DFT results

When RuNbO4 (I41md) is calculated with HSE06, the hole mass in the heaviest direction is 3.4 m_e, the hole density of states mass is 2.7 m_e and the effective density of valence states at 300 K is 1.1e+20 per cm³.
We ran r²SCAN with HSE06 band edges on the Si_As defect in Ba3(AsO4)2 (No. 166) (remark: further charges may be stable) and found that its emission width at 300 K (electron capture at charge 0) is 0.65 eV.
We ran r²SCAN on LaPtAu4 (No. 160) and found that its states at the Fermi level is 0.55 per eV per atom.
When amorphous Sb37Te63 is calculated with r²SCAN+rVV10 (remark: a learned potential made the glass; this method failed its lab check; its conductivities tend to be low), the Allen-Feldman thermal conductivity at 300 K is 0.171 W/(m K) and the thermal diffusivity at 300 K is 0.148 mm²/s.
We ran r²SCAN on Au3In (Pmmn) and found that its interband ε2 (0.5 eV) is 33, its interband ε2 (0.75 eV) is 23, its interband ε2 (1 eV) is 17, its interband ε2 (1.25 eV) is 8.3, its interband ε2 (1.5 eV) is 6.2 and its interband ε2 (2 eV) is 10.
When Mg5Si2O8F2 (No. 14) is calculated with r²SCAN, the calculated least direct gap is 5.97 eV.
We ran r²SCAN+rVV10 on amorphous Ge29As22Se27S22 (remark: a learned potential made the glass) and found that its electronic dielectric constant is 7.85 and its static dielectric constant is 11.9.
We ran r²SCAN+rVV10 on TlTaOI4 (No. 5) and found that its field gradient Vzz (O) is -1.14 ×10²¹ V/m², its field gradient's asymmetry (O) is 0.15, its quadrupole coupling size (O) is 0.708 MHz and its highest NQR line (O) is 0.212 MHz.